DFT results

r²SCAN+U+rVV10 run on Al2VBr8 (C2/m) finished: magnetic moment = 0.0 μ_B/atom
r2SCAN meta-GGA run on Co2AlSi (P4/mmm) finished: magnetic moment = 0.3 μ_B/atom
r²SCAN+rVV10 run on GeS2 (Fd-3m) finished: magnetic moment = 0.0 μ_B/atom
r²SCAN+rVV10 run on Mg5CBi2 (C2/m) finished: magnetic moment = 0.0 μ_B/atom
r²SCAN+rVV10 run on Sc5Sb2Te (Pnma) finished: magnetic moment = 0.0 μ_B/atom
r2SCAN meta-GGA run on Cs2RbRuO4 (C2) finished: magnetic moment = 0.0 μ_B/atom
DFT-LDA run on Mn4Al3Si (P4/mmm), (001) biaxial strain, ε = +1.5% finished: magnetic moment = 0.7 μ_B/atom
rVV10 run on FeI3 (R-3), lattice fixed to that of RuI3 finished: magnetic moment = 1.1 μ_B/atom
HSE06 hybrid DFT run on SrRuFeGe2(100) surface (I-4m2), 8.2-Å-thick slab finished: magnetic moment = 0.5 μ_B/atom
r²SCAN+U run on LaW8O24 (I4/mmm) finished: magnetic moment = 0.0 μ_B/atom
r2SCAN meta-GGA run on PdIn5S8 (F-43m) finished: magnetic moment = 0.1 μ_B/atom
DFT-LDA run on CsCl-type YRh finished: magnetic moment = 0.0 μ_B/atom